1. AuThSi (P6̄m2): r²SCAN+rVV10 magnetic moment 0.00 μB per formula unit
2. Al₄TaTi (F222): r2SCAN (remark: another spin order may be lower) magnetic moment 0.99 μB per formula unit
3. IrO₃F (Immm): r²SCAN+rVV10 magnetic moment 0.00 μB/formula unit
4. NiTe2 (Pa-3): r2SCAN magnetic moment 0.00 μB per formula unit
5. TiCdAg₃TlO₆ (P6̄c2): HSE06 magnetic moment per formula unit 0.00 μB
6. Ta2VCo2Si3 (Cmcm): PBE magnetic moment 0.00 μB/formula unit
7. ZnNdPO (R3̄m): r2SCAN (remark: 4f moments left out) magnetic moment 0.00 μB/formula unit
8. CuYAs₂ (P4/nmm): r²SCAN+rVV10 magnetic moment 0.00 μB per formula unit
9. Sn₂FeTi₅O (Cm): PBEsol (remark: another spin order may be lower) magnetic moment 2.40 μB/formula unit
10. Bi₂MgEuRb₂ (P4̄m2): r²SCAN+rVV10 net moment 0.00 μB/formula unit
11. Ni₃Co₃FePd (P4mm): AM05 (remark: another spin order may be lower) magnetic moment 10.01 μB per formula unit
12. MoNaK₂O₃F₃ (R3): r²SCAN+rVV10 net moment per formula unit 0.00 μB
13. ZrV2O7 (Pa-3): HSE06 total magnetic moment per formula unit 0.00 μB
14. CoZnMg₂F₈ (P1̄): r2SCAN (remark: another spin order may be lower) magnetic moment 3.0 μB per formula unit
15. HfAg₂Te₃ (C2/m): r2SCAN total spin moment 0.00 μB/formula unit
16. Na2LiUBr6 (P21/c): r²SCAN+U total spin moment per formula unit 3.0 μB
17. Li3CuFe2O6 (C2/m): r²SCAN+U net magnetic moment per formula unit 0.00 μB
18. cubic WNiSr₂O₆ (Fm3̄m): HSE06 (remark: other calculations of this phase find no net moment) total spin moment 2.0 μB/formula unit
19. tetragonal Cu₃YBa₂O₆: r2SCAN magnetic moment 0.00 μB per formula unit
20. PbNiCu₂O₄ (P2/m): TM (remark: not the ground state) total magnetic moment 1.99 μB/formula unit
21. PbLa5Te4 (I4/m): r²SCAN+rVV10 magnetic moment per formula unit 0.00 μB
22. NiPdFeCo (P2/m): BEEF-vdW (remark: another spin order may be lower) total magnetic moment 5.53 μB/formula unit
23. Co₂Al (Fd3̄m): PBEsol (remark: another spin order may be lower) total spin moment 2.33 μB per formula unit
24. BeP2S6 (Fdd2): r2SCAN net magnetic moment per formula unit 0.00 μB